formula & space group & functional & result \\
\hline
Nb$_{2}$SnTi$_{3}$ & Cmmm, No. 65 & DFT-r2SCAN & nearest neighbours (Ti–Nb) 2.75 Å; nearest neighbours (Ti–Sn) 2.88 Å \\
MgRu$_{2}$Sc$_{3}$ & P4/mmm, No. 123 & DFT-r2SCAN & nearest neighbours (Sc–Ru) 2.70 Å; nearest neighbours (Mg–Mg) 3.24 Å \\
Cl$_{4}$InLi & C2/m, No. 12 & r²SCAN+rVV10 & nearest neighbours (In–Cl) 2.44 Å; nearest neighbours (Li–Cl) 2.55 Å \\
CsEr3Se5 & Pnma & r²SCAN+rVV10 & nearest neighbours (Er–Se) 2.76 Å; nearest neighbours (Cs–Se) 3.61 Å \\